DFT results

DFT-HSE06 gives zinc replacing indium neighboring nitrogen replacing phosphorus in zinc-blende InP a total magnetic moment in charge state -1 of 0 μ_B.